First-principles data

r2SCAN gives Sr3Ca7Pt4 in C2/m a volume of the conventional unit cell (28 atoms) of 843.4 Å³.
PBEsol predicts that Ba3ZrTi2O9 in P-3m1 has a unit cell volume (15 atoms) of 197.5 Å³ and a volume per atom of 13.16 Å³.
PBE gives Cu3Au-type TiZn3 a cell volume (Z = 1) of 60.14 Å³ and a volume per atom of 15.03 Å³.
r2SCAN gives GeSi3O8 in Immm, orthorhombic a unit cell volume of 195.9 Å³, a number of formula units Z of 2 and a volume per atom of 8.162 Å³.
r2SCAN gives Cr8Al3B6 in Cmmm, orthorhombic a volume of the unit cell of 340.3 Å³ and a number of formula units Z of 2.
PET-OMAD-S (machine-learned potential) predicts that HfWCN in P31m, trigonal has a unit cell volume (Z = 3) of 132.4 Å³.
r2SCAN+D4 predicts that CdZnBr2I2 in Pmm2, orthorhombic has a unit cell volume of 208.3 Å³ and a number of atoms in the cell of 6.
PET-MAD-S 1.6 (machine-learned potential) gives MgPb2S2Se in Immm, orthorhombic a unit-cell volume (12 atoms) of 294.8 Å³ and a volume per atom of 24.57 Å³.